First-principles data

Compound & Space group & Theory & Remark & Average high-frequency dielectric constant & Zero-frequency electronic refractive index (directional average) \\
\hline
orthorhombic CsRb$_4$ICl$_4$ & Imm2, No. 44 & PBEsol & - & 2.522 & 1.588 \\
K3Bi3Te2SSe3 & Cm & PBEsol & doubtful & 9.946 & 3.154 \\